HSE06 gives orthorhombic LaScO3 (Pnma) a net magnetic moment of 0.00 μB per formula unit.
r2SCAN+U gives NiVCl6 (P312, no. 149) a magnetic moment of 0.00 μB per formula unit.
r2SCAN+U+rVV10 predicts that RbPbMn2Br8 (P-3) has a total spin moment of 9.0 μB per formula unit.
WC predicts that MnPt5 (Cmmm) has a total magnetic moment per formula unit of 4.51 μB.
r2SCAN+rVV10 gives Cs2Ir3Sb3 (P6_3/mcm, no. 193) a magnetic moment per formula unit of 0.00 μB.
r²SCAN predicts that La31Sb (Pm-3m, no. 221) has a magnetic moment of 0.00 μB per formula unit.
r²SCAN predicts that Cu2In3Al (R3m, no. 160) has a net moment of 0.00 μB/formula unit.
r2SCAN+rVV10 predicts that Cs2Pa2Se5 (Cmce, no. 64) has a total spin moment per formula unit of 0.00 μB.
r²SCAN gives NbFe2Pt3 (P4/mmm, no. 123) a total magnetic moment of 0.00 μB per formula unit.
r²SCAN predicts that OsSi2P4 (P1, no. 1) has a total magnetic moment per formula unit of 0.00 μB.
r2SCAN0 predicts that C15 TaCo2 (remark: in its own antiferromagnetic order) has a net moment of 0.00 μB/formula unit.
PBEsol+U gives CsNdS2 (P6_3/mmc, no. 194) (remark: other calculations of this phase find no net moment) a total magnetic moment of 3.0 μB/formula unit.